Computed values

| formula | space group | method | remark | total magnetic moment [μB per formula unit] |
|---|---|---|---|---|
| ScCo2In | Pmma | r²SCAN | the magnetic order is undecided | 0.00 |
| EuOs2 | Fd-3m | r²SCAN | - | 5.45 |
| LaPdF6 | Fm-3m | r²SCAN | - | 0.00 |
| RuCo2AgCu4 | R-3m | r²SCAN | another spin order may be lower | 4.97 |
| Cs2ErGaBr6 | P21/c | r²SCAN+rVV10 | 4f moments left out | 0.00 |
| RbBaF6 | Pm-3 | r²SCAN | - | 0.00 |
| rock-salt neodymium(II) oxide | - | r²SCAN | 4f moments left out | 0.00 |
| RbUCl5 | C2/c | r²SCAN+U | - | 0.00 |
| Mn7O8 | C2 | r²SCAN+U | - | 5.00 |
| MnVFe10 | C2/m | r²SCAN | doubtful; another spin order may be lower | 26.51 |
| KLaSnO4 | P-421m | r²SCAN | - | 0.00 |
| Rb2ClF·2H2O | Pmm2 | r²SCAN+rVV10 | - | 0.00 |
| Cd2Sn7Te10 | R-3m | r²SCAN | - | 0.00 |
| Ti5Ge3 | I4/mcm | GGA-PBEsol | - | 0.00 |
| CdPt3O6 | Cmmm | HSE | - | 0.00 |
| MgNi2Si2 | P-3m1 | HSE | - | 0.00 |